First-principles data

At the r²SCAN level, Ag₃ScF₆ (P6₃22) shows a band gap pressure coefficient of -19.5 meV/GPa, a calculated derivative of the band gap with respect to ln V of 0.92 eV and a bulk modulus −V(∂P/∂V) of 47.2 GPa.
At the r²SCAN-L level, 2H-TaS₂ (P6₃/mmc) shows a density of states within about 0.2 eV of the Fermi energy of 0.801 states/eV per atom.